Simulation summary

beta-N2SZr2 by r2SCAN → cell volume V 145.8 Å³, number of formula units Z 2, volume per atom 14.58 Å³